formula, space group, theory, result
ScSn3Bi5, Pm, r²SCAN+rVV10, net moment per formula unit 0.00 μB
VIrBe4, P6_3mc, r²SCAN, total magnetic moment 1.77 μB per formula unit
LaAu2Zn3, P6/mmm, r²SCAN, total magnetic moment per formula unit 0.00 μB
FeCo2Si3, P212121, r²SCAN, total spin moment 0.00 μB per formula unit